## rock-salt SrSe (space group Fm-3m)
r2SCAN meta-GGA results
volume of the unit cell: 247.4 Å³
number of atoms in the cell: 8

## WSi2 (space group Fddd)
GGA-PBE results
volume of the unit cell: 759.1 Å³
number of formula units Z: 16
volume per atom: 15.81 Å³

## ScMn3B4O12 (space group R32)
PBE+U results
volume of the unit cell (hexagonal axes): 608.4 Å³
number of formula units Z: 3

## Ni4Pt4Cu (space group I4/mmm)
EAM (force field) results
volume of the unit cell (Z = 2): 223.0 Å³

## Hg2SeTe (space group C2/m)
DFT-LDA results
volume of the unit cell: 393.2 Å³
number of atoms in the cell: 16

## Ta3VCr8 (space group P-4m2)
r2SCAN meta-GGA results
volume of the unit cell (Z = 1): 160.0 Å³

## Ga2SiO3 (space group P1)
r2SCAN meta-GGA results
volume of the unit cell (72 atoms): 1040 Å³

## Sc4GaN5 (space group R3m)
GGA-PBEsol results
volume of the unit cell (hexagonal axes): 410.4 Å³
number of atoms in the cell: 30

## Be4Si2O7(OH)2 (space group Cmc21)
r2SCAN meta-GGA results
volume of the unit cell: 607.2 Å³
number of atoms in the cell: 68

## Zr2Ge3 (space group C2221)
r2SCAN meta-GGA results
volume of the unit cell (20 atoms): 373.4 Å³

## ZrCu4Ga (space group F-43m)
PET-OMat-S (machine-learned potential) results
volume of the unit cell: 339.4 Å³
number of formula units Z: 4

## MgZnO2 (space group P4/mmm)
PBE+D3 results
volume of the unit cell: 39.24 Å³
number of atoms in the cell: 4

## La4Tl2O (space group I4/mmm)
MACE-MPA-0 (machine-learned potential) results
volume of the unit cell: 416.6 Å³
number of formula units Z: 2
volume per atom: 29.76 Å³

## Re2Fe3C (space group P41212)
GGA-PBE results
volume of the unit cell: 276.0 Å³
number of formula units Z: 4

## Zn5MnSe2Te4 (space group Cm)
GGA-PBE results
volume of the unit cell (Z = 2): 666.3 Å³

## Pb2SrS3 (space group P-3m1)
WC results
volume of the unit cell: 159.0 Å³
number of atoms in the cell: 6

## Na4WO5 (space group P-1)
r2SCAN+rVV10 results
volume of the unit cell (20 atoms): 232.2 Å³

## Ta2RhAu3 (space group Pm)
r2SCAN meta-GGA results
volume of the unit cell: 99.82 Å³
number of formula units Z: 1
volume per atom: 16.64 Å³

## YPb2 (space group P21/m)
rev-vdW-DF2 results
volume of the unit cell: 177.3 Å³
number of atoms in the cell: 6
volume per atom: 29.55 Å³

## CaF2 (space group Fm-3m)
r2SCAN meta-GGA results
volume of the unit cell: 160.9 Å³
number of formula units Z: 4

## HoNiSi (space group Pnma)
r2SCAN meta-GGA results
volume of the unit cell: 199.2 Å³
number of atoms in the cell: 12

## MgSnS2 (space group P3m1)
SevenNet-l3i5 (machine-learned potential) results
volume of the unit cell: 101.3 Å³
number of atoms in the cell: 4

## W2TiVO8 (space group Pmmm)
GGA-PBE results
remark: doubtful
volume of the unit cell: 130.4 Å³
number of formula units Z: 1

## CoNi3Si4 (space group Pmc21)
r2SCAN meta-GGA results
volume of the unit cell: 188.7 Å³
number of formula units Z: 2

## HfMoNi2Ge4 (space group P4mm)
HSE06 hybrid DFT results
volume of the unit cell (8 atoms): 119.1 Å³
volume per atom: 14.89 Å³

## Li6RhH8 (space group Fm-3m)
r2SCAN meta-GGA results
volume of the unit cell: 514.2 Å³
number of formula units Z: 4
volume per atom: 8.570 Å³

## BNO4 (space group I-4)
GGA-PBEsol results
volume of the unit cell: 96.72 Å³
number of formula units Z: 2

## RbHg2Cl5 (space group P21/m)
r2SCAN+rVV10 results
volume of the unit cell: 456.0 Å³
number of formula units Z: 2
volume per atom: 28.50 Å³

## Tl4C2TeS (space group R3m)
PET-MAD-S 1.6 (machine-learned potential) results
volume of the unit cell (hexagonal axes): 1204 Å³
number of formula units Z: 6
volume per atom: 25.07 Å³

## Re2FeB (space group Cmcm)
r2SCAN meta-GGA results
volume of the unit cell: 186.6 Å³
number of atoms in the cell: 16

## γ-ZrH (space group P42/mmc)
r2SCAN meta-GGA results
volume of the unit cell: 52.39 Å³
number of atoms in the cell: 4

## InSc3N4 (space group P-6m2)
SevenNet-l3i5 (machine-learned potential) results
volume of the unit cell: 111.6 Å³
number of formula units Z: 1